Task: estimate the r2SCAN+U result for FeMo2O4 (I41/amd).
Answer: compression modulus 147 GPa